According to r2SCAN, Zr2AgZn2 [P4/mbm] has an energy above hull of 38 meV/atom, a cohesive energy of 3.67 eV/atom, a states at Fermi level of 0.63 per eV per atom, an unenhanced Sommerfeld coefficient of 7.45 mJ/(mol K²) and a density of 7.63 g/cm³.
At the r2SCAN level, Cr2BeB2 [P4/mbm] shows an energy above hull of 0.0 meV/atom, a cohesive energy of 4.99 eV/atom, a states at Fermi level of 0.31 per eV per atom, an unenhanced Sommerfeld coefficient of 3.70 mJ/(mol K²) and a density of 5.42 g/cm³.
At the r²SCAN+U level, Ba2Ti2O5 [Pmmm] shows an energy above hull of 34 meV/atom, a states at Fermi level of 0.14 per eV per atom, an unenhanced Sommerfeld coefficient of 2.88 mJ/(mol K²) and a density of 5.77 g/cm³.
At the r2SCAN level, PdPt2Al2 [P4/mbm] shows an energy above hull of 77 meV/atom, a cohesive energy of 5.44 eV/atom, a states at Fermi level of 0.33 per eV per atom, an unenhanced Sommerfeld coefficient of 3.85 mJ/(mol K²), a density of 12.3 g/cm³ and a formation energy with spin-orbit coupling of -0.882 eV/atom.